Sc₂LiCs₃Cl₉ in P3̄m1, trigonal by r2SCAN+rVV10 → calculated energy gap Eg in the insulating spin channel 4.63 eV
MgBa₂SbO₆ in Fm3̄m, cubic by DFT-r2SCAN → calculated energy gap Eg in the insulating spin channel 4.15 eV
CrMg₂H₆ in Fm3̄m, cubic by DFT-r2SCAN → calculated energy gap Eg in the insulating spin channel 3.22 eV
Ba₂CmTiO₆ in Fm3̄m, cubic by DFT-r2SCAN → calculated energy gap Eg in the insulating spin channel 3.61 eV
Cu₃K₄CsF₁₂ in Im3̄, cubic by DFT-r2SCAN → calculated energy gap Eg in the insulating spin channel 2.64 eV
BaBiCr2O8 in C2/m by r2SCAN+U → calculated energy gap Eg in the insulating spin channel 2.71 eV
PuAgZnAs2 in P3m1 by DFT-r2SCAN → calculated energy gap Eg in the insulating spin channel 0.85 eV
Tl2Mn2CrS6 in C2/m by DFT-r2SCAN → calculated energy gap Eg in the insulating spin channel 1.16 eV